ZrInSe (zirconium indium selenide) (space group P4/nmm, #129) was studied in PET-OMat-S (machine-learned potential), where its volume of the conventional unit cell equals 132.5 Å³ and its number of atoms in the cell equals 6.
ErCoGa intermetallic (space group Pnma, #62) was studied in DFT-PBEsol, where its cell volume (12 atoms) equals 199.3 Å³.
Within DFT-r2SCAN, Ba6Ag5Sn (space group Immm) is found to have a cell volume of 837.8 Å³ and a number of atoms in the cell of 24.
Within DFT-r2SCAN, orthorhombic AgCNS is found to have a cell volume of 320.7 Å³, a number of atoms in the cell of 16 and a volume per atom of 20.04 Å³.
FeNiAs2 (iron nickel arsenide) (space group P2_1/m, #11) was studied in DFT-r2SCAN, where its volume of the unit cell (Z = 2) equals 113.8 Å³.
Within DFT-PBEsol, ScTiO (scandium titanium oxide) (space group P4/nmm, #129) is found to have a volume of the conventional unit cell of 77.71 Å³, a number of atoms in the cell of 6 and a volume per atom of 12.95 Å³.
Within HSE06+D3, Li2TeCl6 (space group P-31m, #162) is found to have a unit cell volume of 215.9 Å³ and a number of atoms in the cell of 9.
Within DFT-PBEsol, Sr2PdPtCd6 intermetallic (space group Amm2, #38) is found to have a unit cell volume (Z = 2) of 476.8 Å³.
Within DFT-r2SCAN, Zr2C3 (zirconium carbide) (space group Cmcm, #63) is found to have a unit-cell volume of 237.7 Å³ and a number of formula units Z of 4.
CaCdBr4 (calcium cadmium bromide) (space group P2/m, #10) was studied in r²SCAN+D4, where its volume of the conventional unit cell (Z = 1) equals 186.1 Å³ and its volume per atom equals 31.02 Å³.
LaPdGaAl intermetallic (space group R3m, #160) was studied in DFT-PBEsol, where its unit cell volume (hexagonal axes, 12 atoms) equals 253.0 Å³.
Within PET-MAD-S 1.6 (machine-learned potential), HfNb2VC4 (hafnium niobium vanadium carbide) (space group R3m, #160) is found to have a volume of the unit cell (hexagonal axes) of 263.2 Å³ and a number of atoms in the cell of 24.
6R-TaSe2 (space group R3m) was studied in rVV10, where its conventional cell volume (hexagonal axes) equals 408.4 Å³, its number of atoms in the cell equals 18 and its volume per atom equals 22.69 Å³.
VW3Se5S3 (space group R3m, #160) was studied in r²SCAN+rVV10, where its cell volume (hexagonal axes) equals 699.8 Å³ and its number of atoms in the cell equals 36.
Within r²SCAN+D3(BJ), Hf2NbS5Te (space group Cm) is found to have a volume of the unit cell of 409.0 Å³, a number of formula units Z of 2 and a volume per atom of 22.72 Å³.
Within DFT-PBE, ScB3C3 (space group Pm-3n, #223) is found to have a volume of the conventional unit cell of 105.4 Å³ and a number of atoms in the cell of 14.